In4SnS3 (I4/mmm), on the lattice of In4GeS3 by hybrid DFT (HSE06) => minimum optical phonon frequency ω_min at the Γ point (imaginary modes negative) 25.68 cm^-1
MgFeScO4 (Imma), at 300 K by r2SCAN+U => median mean free path of heat carriers 120 nm, thermal-conductivity-weighted median phonon group velocity 4.5 km s⁻¹, τ_median of heat-conducting phonons 24 ps
YCrFeSi2 (I-4m2) by DFT (r2SCAN) => Y 4d electron count per atom (filled states) 2.2, occupied Y 4d band center relative to the Fermi level -2.73 eV, Cr 3d electron count per atom (filled states) 5.2, occupied Cr 3d band center relative to the Fermi level -1.91 eV, Fe 3d electron count per atom (filled states) 6.8, occupied Fe 3d band center relative to the Fermi level -2.24 eV
TlCdCl3 (Pnma) by r2SCAN+rVV10 => phonon cut-off frequency ν_max 245 cm^-1, mean phonon frequency 120 cm^-1, ΘD from the first moment of the phonon DOS 231 K, largest phonon DOS gap 0 cm^-1, zero-point energy 22.4 meV atom⁻¹, constant-volume specific heat capacity at 298 K 0.284 J g⁻¹ K⁻¹
SmNi4Si (Cmmm) by DFT (r2SCAN) => bulk elastic modulus 164 GPa
PdZnAs (F-43m) by DFT-PBEsol => ωln 5.9 meV, λL (clean limit) 45 nm, superconducting coherence length in the clean limit 108 nm, Fermi-surface variation of the superconducting energy gap Δ 18 %, product λ⟨ω²⟩ of EPC constant and mean square phonon frequency 117 meV²
Ga3AlN2P2 (Cm), +1.5% uniaxial strain along [010] by AM05 => calculated band gap 0.2 eV
germanium-antimony-tellurium glass (20 at.% Ge, 49 at.% Sb and 31 at.% Te) by r2SCAN+rVV10 (remark: a learned potential made the glass) => density ρ 5.908 g/cm3, elastic modulus (E) 30.126 GPa, average CN 3.007, mean bond length ⟨d⟩ 2.810 Å, energy of formation 0.088 eV/atom
SnB2O3F2 (P31m), holes in the valence band by r2SCAN + SOC => thermoelectric power (TEP) at 900 K with doping of 1e+18 per cubic centimetre 801 μV K⁻¹, thermoelectric power (TEP) at 900 K with doping of 1e+19 per cubic centimetre 603 μV K⁻¹, thermoelectric power (TEP) at 900 K with doping of 1e+20 per cubic centimetre 406 μV K⁻¹, thermoelectric power (TEP) at 900 K with doping of 1e+21 per cubic centimetre 217 μV K⁻¹
SrTeO4 (I4_1/a) by DFT (r2SCAN) => E(VB) − E(VB−1) 0.00 eV
In2Se3 (Cc), O(Se), site 4a at 0.14 0.27 0.9, in the growth that favours it most by r2SCAN+rVV10 with HSE06 band edges => formation energy with the Fermi level at midgap 0.95 eV
Al(TeO3)F (P21/c) by DFT (r2SCAN) => phonon cut-off frequency ν_max 836 cm^-1, highest LO phonon frequency at Γ 836 cm^-1, mean phonon frequency 395 cm^-1, ΘD from the first moment of the phonon DOS 757 K, largest phonon DOS gap 0 cm^-1, zero-point energy 73.4 meV atom⁻¹
Ca2CdO2I2 (C2/m) by r2SCANh => strong-absorption onset (α = 10 μm⁻¹) 4.787 eV, reflectance at 589 nm 12.54 %, refractive index at 589 nm 2.097, imaginary refractive index (589 nm) 0.000, refractive index at 193 nm 2.626, imaginary refractive index (193 nm) 1.110
SrLa3Mn4O12 (Im-3m) by r2SCAN+U => interband imaginary permittivity ε″ at 0.5 eV 2.8, interband imaginary permittivity ε″ at 0.75 eV 2.6, interband imaginary permittivity ε″ at 1 eV 2.7, interband imaginary permittivity ε″ at 1.25 eV 3.1, interband imaginary permittivity ε″ at 1.5 eV 3.9, interband imaginary permittivity ε″ at 2 eV 3.2
YZnSn (P6_3/mmc), +0.5% biaxial strain in the (0001) plane by hybrid DFT (HSE06) => calculated band gap 0.0 eV
NiIrIn2 (P4/mmm) by DFT (r2SCAN) => formation energy per atom -0.1 eV/atom
TiO2 glass, F(O), mean over sites by hybrid DFT (HSE06) (remark: this method missed its lab check; a learned potential made the glass) => vertical transition level (0 → +1) relative to the valence band maximum 2.45 eV, vertical (Franck–Condon) 0 → +1 transition level below the CBM 1.79 eV
Sr5YS6 (C2/m) by r2SCAN+rVV10 => unscreened Drude plasma energy 2.72 eV, minimum Drude plasma frequency over polarization directions 2.60 eV, position of the lowest plasmon resonance 1.33 eV, transparency window width above the plasmon energy 2.47 eV, solar absorptance αs (opaque) 72 %, fraction of daylight transmitted by a 10-nm-thick film 96 %
SnP2N4 (Cmm2) by DFT (r2SCAN) => mean Sn on-site force constant 144 N/m, mean P on-site force constant 769 N/m, mean N on-site force constant 439 N/m
Cu2SiS3 (Cmc21), Si on S's site, site 4a at 0 0.34 0.84 by hybrid DFT (HSE06) (remark: further charges may be stable) => FWHM at 300 K of the luminescence from electron capture by a centre of charge 0 0.24 eV
ZrAl3-type Pd3In (I4/mmm) by DFT (r2SCAN) => bulk elastic modulus 162 GPa
AgBiOS (P4/nmm) by r2SCAN shifted to the HSE06 gap => no(589 nm) 3.41, refractive index nc at 589 nm 3.24
La2NiAgZn (P21/m), (010) surface, 6.7 Å film by HISS+SOC (remark: doubtful: it includes the strain energy of another functional's geometry) => surface energy σ 1.0 J/m2
SrB2O4 (Pbcn) by AMSET without the carriers' screening of phonons (r2SCAN's bands fitted to HSE06's, with spin-orbit coupling) => AMSET electron drift mobility at T = 900 K 4 cm2/V·s, (S²σ)_max (n-type, T = 900 K, AMSET) 1.7 μW/(cm K²), n-type Seebeck coefficient S (10¹⁹ cm⁻³, 900 K, AMSET) -348 μV K⁻¹, maximum figure of merit zT under electron doping at 900 K using an assumed lattice thermal conductivity 0.13, AMSET-calculated n-type mobility at 900 K along the axis with the second-highest mobility 4 cm2/V·s, polar optical phonon scattering rate of electrons in the pure crystal at 900 K 757.4 per ps